DFT results

According to AM05, a (100) film of TaW (about 8 Å thick) has an E_vac − EF of 3.90 eV.